Calculated properties

Formula  Symmetry  Theory  Result
Cd2 Pb3 S3 Se2  R3̄m  DFT (PBEsol)  cell volume (hexagonal axes) 727.1 Å³; number of atoms in the cell 30
GaIn2BN4  Pm  DFT (PBE)  cell volume (Z = 1) 96.52 Å³
Al3 Ru1 Ti1  P3m1  SevenNet-l3i5 (machine-learned potential)  cell volume 83.52 Å³; number of formula units Z 1
Mn1 O4 Sn1 Zn1  Imma  r2SCAN+U  cell volume (Z = 4) 337.7 Å³